Compound  Symmetry  Method  Average volume per atom [Å³ per atom]
Na2CrF8  C2/m, No. 12  r2SCAN  13.1